Calculated properties

MoGaO3 (R-3) / hybrid DFT (HSE06) / unit cell volume (hexagonal axes, Z = 6) 315.3 Å³
BaYCo4O7 (Cmc21) / PBE+U / cell volume 730.1 Å³ / number of formula units Z 4
SrCa3La2Sb2O12 (P1) / r²SCANh / unit cell volume 275.8 Å³ / number of formula units Z 1 / volume per atom 13.79 Å³
Pd3Sr4Ge (Pmm2) / DFT (r2SCAN) / volume of the conventional unit cell 227.1 Å³ / number of atoms in the cell 8